Calculated properties

r²SCAN+rVV10 predicts that C2/m Al2O3(100) on Fm-3m Cu(100) (remark: an idealized interface; this method failed its lab check) has an inverse areal capacitance of the interface with ions held fixed of 0.6 m²/F and an added EOT (electronic response only) of 0.2 angstrom.